DFT results

Within DFT-r2SCAN, Ba2PtSnO6 (R-3m) is found to have a mean Bader atomic volume of barium of 22.9 Å³, a mean Bader atomic volume of platinum of 12.2 Å³, a mean Bader atomic volume of tin of 9.5 Å³ and a mean Bader atomic volume of oxygen of 13.0 Å³.
Pd3Au2In3 (P63/mcm) was studied in DFT-r2SCAN, where its mean Bader atomic volume of palladium equals 18.3 Å³, its mean Bader atomic volume of gold equals 18.9 Å³ and its mean Bader atomic volume of indium equals 19.1 Å³.
monoclinic Ba4AsI5 (C2/m) was studied in r2SCAN+rVV10, where its mean Bader atomic volume of barium equals 29.9 Å³, its mean Bader atomic volume of arsenic equals 49.7 Å³ and its mean Bader atomic volume of iodine equals 58.5 Å³.
Within r2SCAN+U, rhombohedral Cs2Co3FeF12 (R-3m) is found to have a mean Bader atomic volume of cesium of 37.9 Å³, a mean Bader atomic volume of cobalt of 8.2 Å³, a mean Bader atomic volume of iron of 7.1 Å³ and a mean Bader atomic volume of fluorine of 14.4 Å³.
Within DFT-r2SCAN, tetragonal IrZnBi (I4/mmm) is found to have a mean Bader atomic volume of iridium of 21.3 Å³, a mean Bader atomic volume of zinc of 12.3 Å³ and a mean Bader atomic volume of bismuth of 23.1 Å³.
rhombohedral K2Sr(SeO4)2 (R-3m) was studied in DFT-r2SCAN, where its mean Bader atomic volume of potassium equals 18.0 Å³, its mean Bader atomic volume of strontium equals 17.5 Å³, its mean Bader atomic volume of selenium equals 8.0 Å³ and its mean Bader atomic volume of oxygen equals 15.9 Å³.
Within DFT-r2SCAN, rhombohedral EuSc(BO3)2 (R-3) is found to have a mean Bader atomic volume of europium of 15.3 Å³, a mean Bader atomic volume of scandium of 8.3 Å³, a mean Bader atomic volume of boron of 1.6 Å³ and a mean Bader atomic volume of oxygen of 14.3 Å³.
monoclinic YMgAg4 (C2/m) was studied in DFT-r2SCAN, where its mean Bader atomic volume of yttrium equals 15.6 Å³, its mean Bader atomic volume of magnesium equals 6.5 Å³ and its mean Bader atomic volume of silver equals 24.0 Å³.
triclinic C14H13N3O7Zn (P-1) was studied in r2SCAN+rVV10, where its mean Bader atomic volume of nitrogen equals 10.9 Å³, its mean Bader atomic volume of hydrogen equals 5.2 Å³, its mean Bader atomic volume of zinc equals 9.6 Å³, its mean Bader atomic volume of carbon equals 9.2 Å³ and its mean Bader atomic volume of oxygen equals 16.5 Å³.
tetragonal AgBiMo4O14 (I4) was studied in DFT-r2SCAN, where its mean Bader atomic volume of silver equals 18.5 Å³, its mean Bader atomic volume of bismuth equals 16.1 Å³, its mean Bader atomic volume of molybdenum equals 11.7 Å³ and its mean Bader atomic volume of oxygen equals 17.8 Å³.
Within DFT-r2SCAN, rhombohedral Rb10Au4S (R-3m) is found to have a mean Bader atomic volume of rubidium of 36.1 Å³, a mean Bader atomic volume of gold of 64.7 Å³ and a mean Bader atomic volume of sulfur of 51.1 Å³.
Within DFT-r2SCAN, Nb2VW (Fm-3m) is found to have a mean Bader atomic volume of niobium of 16.0 Å³, a mean Bader atomic volume of vanadium of 12.5 Å³ and a mean Bader atomic volume of tungsten of 21.9 Å³.
Within DFT-r2SCAN, monoclinic AuInGa4 (C2/m) is found to have a mean Bader atomic volume of gold of 23.6 Å³, a mean Bader atomic volume of indium of 20.6 Å³ and a mean Bader atomic volume of gallium of 18.1 Å³.
hexagonal Sr5As3H (P63/mcm) was studied in r2SCAN+rVV10, where its mean Bader atomic volume of strontium equals 20.4 Å³, its mean Bader atomic volume of arsenic equals 42.1 Å³ and its mean Bader atomic volume of hydrogen equals 15.5 Å³.
Y3RuAg (C2/m) was studied in DFT-r2SCAN, where its mean Bader atomic volume of yttrium equals 18.8 Å³, its mean Bader atomic volume of ruthenium equals 32.6 Å³ and its mean Bader atomic volume of silver equals 33.8 Å³.
Within r2SCAN+U, rhombohedral CoCr2GeO6 (R3) is found to have a mean Bader atomic volume of cobalt of 9.1 Å³, a mean Bader atomic volume of chromium of 7.7 Å³, a mean Bader atomic volume of germanium of 6.3 Å³ and a mean Bader atomic volume of oxygen of 11.2 Å³.
tetragonal Li3Ba2MgBi4 (P-4m2) was studied in r2SCAN+rVV10, where its mean Bader atomic volume of lithium equals 3.9 Å³, its mean Bader atomic volume of barium equals 30.1 Å³, its mean Bader atomic volume of magnesium equals 8.5 Å³ and its mean Bader atomic volume of bismuth equals 51.0 Å³.
hexagonal LaPd3Ge2 (P63/mmc) was studied in DFT-r2SCAN, where its mean Bader atomic volume of lanthanum equals 22.2 Å³, its mean Bader atomic volume of palladium equals 18.2 Å³ and its mean Bader atomic volume of germanium equals 17.9 Å³.
monoclinic Ag5Au2Zn12 (C2/m) was studied in DFT-r2SCAN, where its mean Bader atomic volume of silver equals 18.3 Å³, its mean Bader atomic volume of gold equals 21.3 Å³ and its mean Bader atomic volume of zinc equals 13.7 Å³.
triclinic C12H23Al2NO (P-1) was studied in r2SCAN+rVV10, where its mean Bader atomic volume of nitrogen equals 14.9 Å³, its mean Bader atomic volume of hydrogen equals 6.9 Å³, its mean Bader atomic volume of aluminum equals 4.8 Å³, its mean Bader atomic volume of carbon equals 12.6 Å³ and its mean Bader atomic volume of oxygen equals 11.7 Å³.
BaLaBi2Se6 (P21/c) was studied in r2SCAN+rVV10, where its mean Bader atomic volume of barium equals 27.2 Å³, its mean Bader atomic volume of lanthanum equals 21.3 Å³, its mean Bader atomic volume of bismuth equals 24.4 Å³ and its mean Bader atomic volume of selenium equals 31.5 Å³.
monoclinic PtTeS (C2/m) was studied in r2SCAN+rVV10, where its mean Bader atomic volume of platinum equals 18.7 Å³, its mean Bader atomic volume of tellurium equals 25.5 Å³ and its mean Bader atomic volume of sulfur equals 20.7 Å³.
Hf2ZrRu3 (P-3m1) was studied in DFT-r2SCAN, where its mean Bader atomic volume of hafnium equals 13.0 Å³, its mean Bader atomic volume of zirconium equals 12.7 Å³ and its mean Bader atomic volume of ruthenium equals 21.1 Å³.
monoclinic Tl2AgU2Se6 (C2/m) was studied in r2SCAN+rVV10, where its mean Bader atomic volume of thallium equals 31.5 Å³, its mean Bader atomic volume of silver equals 20.9 Å³, its mean Bader atomic volume of uranium equals 20.1 Å³ and its mean Bader atomic volume of selenium equals 33.3 Å³.